DFT results

PdAl [R-3m, rhombohedral]; vdW-DF2; volume of the unit cell (hexagonal axes, 6 atoms) 92.82 Å³
LaNi4Be [P6/mmm, hexagonal]; DFT (r2SCAN); volume of the unit cell 160.8 Å³; number of atoms in the cell 12; volume per atom 13.40 Å³
CsCu3ZnTe3 [R3m, rhombohedral]; r2SCAN+rVV10; volume of the unit cell (hexagonal axes, 24 atoms) 721.4 Å³
Sr2InGa3Al4 [P-4m2, tetragonal]; DFT (r2SCAN); volume of the unit cell (10 atoms) 222.0 Å³
Heusler Ni2MnSb [Fm-3m]; DFT (PBEsol); volume of the unit cell (16 atoms) 212.7 Å³
HfSi4C5 [P3m1, trigonal]; PET-OMAD-S (machine-learned potential); volume of the unit cell (Z = 1) 114.0 Å³
BaAgNiAl5 [C2/m, monoclinic]; DFT (r2SCAN); volume of the unit cell 622.3 Å³; number of formula units Z 4
alpha-Si3N4; SevenNet-0+D3(BJ) (machine-learned potential); volume of the unit cell (28 atoms) 293.6 Å³
Sr2LaSbO6 [P21/c, monoclinic]; hybrid DFT (HSE06); volume of the unit cell 300.0 Å³; number of atoms in the cell 20
chalcopyrite AgAlSe2 [I-42d]; DFT (PBEsol); volume of the unit cell (16 atoms) 385.2 Å³
Fe2Sn [P-3m1]; PET-OMat-S (machine-learned potential); volume of the unit cell (6 atoms) 86.59 Å³
Hf3WTi2N6 [C2/m, monoclinic]; PET-OMAD-S (machine-learned potential); volume of the unit cell 252.0 Å³; number of atoms in the cell 24
MgZnS2 [P-4m2]; hybrid DFT (HSE06); volume of the unit cell 85.36 Å³; number of formula units Z 1
KCoMn2O6 [Cmcm, orthorhombic]; r2SCAN+U; volume of the unit cell (40 atoms) 534.8 Å³
ZrHf2O6 [Cm]; DFT (PBEsol); volume of the unit cell (18 atoms) 232.6 Å³
Tl3NbO4 [P63]; DFT (r2SCAN); volume of the unit cell (Z = 2) 394.4 Å³; volume per atom 24.65 Å³